Computed values

When the Si$_{0.25}$Ge$_{0.65625}$Sn$_{0.09375}$/Ge heterojunction on a (001) Ge substrate is calculated with HSE06 + spin-orbit coupling, the CBM of Ge relative to Si$_{0.25}$Ge$_{0.65625}$Sn$_{0.09375}$ is -0.0473 eV, the VBM of Si$_{0.25}$Ge$_{0.65625}$Sn$_{0.09375}$ relative to Ge is -0.0277 eV, the calculated band gap E$_{g}$ of Si$_{0.25}$Ge$_{0.65625}$Sn$_{0.09375}$ is 0.791 eV and the calculated band gap E$_{g}$ of Ge is 0.716 eV. When the AlAs$_{0.8125}$Sb$_{0.1875}$/AlAs$_{0.5}$Sb$_{0.5}$ heterojunction on a (001) InP substrate is calculated with HSE06 + spin-orbit coupling, the CBM of AlAs$_{0.5}$Sb$_{0.5}$ relative to AlAs$_{0.8125}$Sb$_{0.1875}$ is 0.270 eV, the VBM of AlAs$_{0.8125}$Sb$_{0.1875}$ relative to AlAs$_{0.5}$Sb$_{0.5}$ is -0.195 eV, the calculated band gap E$_{g}$ of AlAs$_{0.8125}$Sb$_{0.1875}$ is 1.49 eV and the calculated band gap E$_{g}$ of AlAs$_{0.5}$Sb$_{0.5}$ is 1.57 eV. We ran HSE06 + spin-orbit coupling on the GaP/In$_{0.3125}$Al$_{0.6875}$P heterojunction on a (001) GaP substrate and found that its CBM of In$_{0.3125}$Al$_{0.6875}$P relative to GaP is -0.452 eV, its VBM of GaP relative to In$_{0.3125}$Al$_{0.6875}$P is 0.217 eV, its calculated band gap E$_{g}$ of GaP is 2.218 eV and its calculated band gap E$_{g}$ of In$_{0.3125}$Al$_{0.6875}$P is 1.983 eV. When the AlP/AlP$_{0.8125}$Sb$_{0.1875}$ heterojunction on a (110) AlP$_{0.8125}$Sb$_{0.1875}$ substrate is calculated with HSE06 + spin-orbit coupling, the CBM of AlP$_{0.8125}$Sb$_{0.1875}$ relative to AlP is 0.0146 eV, the VBM of AlP relative to AlP$_{0.8125}$Sb$_{0.1875}$ is -0.522 eV, the calculated band gap E$_{g}$ of AlP is 2.11 eV and the calculated band gap E$_{g}$ of AlP$_{0.8125}$Sb$_{0.1875}$ is 1.60 eV. When the BiGaO$_{3}$/Ba$_{0.5}$Ca$_{0.5}$GeO$_{3}$ heterojunction on a (001) Ba$_{0.5}$Ca$_{0.5}$GeO$_{3}$ substrate is calculated with a dielectric-dependent hybrid + spin-orbit coupling (remark: this method failed a lab check: barrier for electrons), the CBM of Ba$_{0.5}$Ca$_{0.5}$GeO$_{3}$ relative to BiGaO$_{3}$ is -2.180 eV. When the SrZrO$_{3}$/PbZr$_{0.75}$Ti$_{0.25}$O$_{3}$ heterojunction on a (001) CaZrO$_{3}$ substrate is calculated with a dielectric-dependent hybrid + spin-orbit coupling (remark: this method failed a lab check: barrier for electrons), the CBM of PbZr$_{0.75}$Ti$_{0.25}$O$_{3}$ relative to SrZrO$_{3}$ is -1.49 eV. We ran HSE06 + spin-orbit coupling on the GaAs/Al$_{0.0625}$Ga$_{0.9375}$As$_{0.75}$P$_{0.25}$ heterojunction on a (001) GaAs substrate and found that its CBM of Al$_{0.0625}$Ga$_{0.9375}$As$_{0.75}$P$_{0.25}$ relative to GaAs is 0.157 eV, its VBM of GaAs relative to Al$_{0.0625}$Ga$_{0.9375}$As$_{0.75}$P$_{0.25}$ is 0.107 eV, its calculated band gap E$_{g}$ of GaAs is 1.30 eV and its calculated band gap E$_{g}$ of Al$_{0.0625}$Ga$_{0.9375}$As$_{0.75}$P$_{0.25}$ is 1.57 eV. When the BiInO$_{3}$/LaScO$_{3}$ heterojunction on a (001) Ba$_{0.5}$Sr$_{0.5}$Zr$_{0.5}$Sn$_{0.5}$O$_{3}$ substrate is calculated with a dielectric-dependent hybrid + spin-orbit coupling (remark: this method failed a lab check: barrier for electrons), the CBM of LaScO$_{3}$ relative to BiInO$_{3}$ is 1.81 eV. When the Cd$_{0.75}$Mg$_{0.25}$S$_{0.75}$Te$_{0.25}$/Cd$_{0.125}$Mg$_{0.875}$S$_{0.0625}$Se$_{0.9375}$ heterojunction on a (001) Hg$_{0.3125}$Mg$_{0.6875}$Se substrate is calculated with HSE06 + spin-orbit coupling, the CBM of Cd$_{0.125}$Mg$_{0.875}$S$_{0.0625}$Se$_{0.9375}$ relative to Cd$_{0.75}$Mg$_{0.25}$S$_{0.75}$Te$_{0.25}$ is 0.688 eV, the VBM of Cd$_{0.75}$Mg$_{0.25}$S$_{0.75}$Te$_{0.25}$ relative to Cd$_{0.125}$Mg$_{0.875}$S$_{0.0625}$Se$_{0.9375}$ is 0.617 eV, the calculated band gap E$_{g}$ of Cd$_{0.75}$Mg$_{0.25}$S$_{0.75}$Te$_{0.25}$ is 1.806 eV and the calculated band gap E$_{g}$ of Cd$_{0.125}$Mg$_{0.875}$S$_{0.0625}$Se$_{0.9375}$ is 3.111 eV. When the In$_{0.875}$Ga$_{0.125}$As/In$_{0.8125}$Al$_{0.0625}$Ga$_{0.125}$As heterojunction on a (001) AlSb substrate is calculated with HSE06 + spin-orbit coupling, the CBM of In$_{0.8125}$Al$_{0.0625}$Ga$_{0.125}$As relative to In$_{0.875}$Ga$_{0.125}$As is 0.0779 eV, the VBM of In$_{0.875}$Ga$_{0.125}$As relative to In$_{0.8125}$Al$_{0.0625}$Ga$_{0.125}$As is 0.0164 eV, the calculated band gap E$_{g}$ of In$_{0.875}$Ga$_{0.125}$As is 0.119 eV and the calculated band gap E$_{g}$ of In$_{0.8125}$Al$_{0.0625}$Ga$_{0.125}$As is 0.214 eV. We ran HSE06 + spin-orbit coupling on In0.25Ga0.75As0.375Sb0.625/InAs on InAs(001) and found that its CBM of InAs relative to In$_{0.25}$Ga$_{0.75}$As$_{0.375}$Sb$_{0.625}$ is -0.454 eV, its VBM of In$_{0.25}$Ga$_{0.75}$As$_{0.375}$Sb$_{0.625}$ relative to InAs is 0.440 eV, its calculated band gap E$_{g}$ of In$_{0.25}$Ga$_{0.75}$As$_{0.375}$Sb$_{0.625}$ is 0.313 eV and its calculated band gap E$_{g}$ of InAs is 0.300 eV. When the In$_{0.125}$Ga$_{0.875}$As/In$_{0.5625}$Ga$_{0.4375}$P heterojunction on a (001) GaAs substrate is calculated with HSE06 + spin-orbit coupling, the CBM of In$_{0.5625}$Ga$_{0.4375}$P relative to In$_{0.125}$Ga$_{0.875}$As is 0.251 eV, the VBM of In$_{0.125}$Ga$_{0.875}$As relative to In$_{0.5625}$Ga$_{0.4375}$P is 0.495 eV, the calculated band gap E$_{g}$ of In$_{0.125}$Ga$_{0.875}$As is 1.09 eV and the calculated band gap E$_{g}$ of In$_{0.5625}$Ga$_{0.4375}$P is 1.84 eV.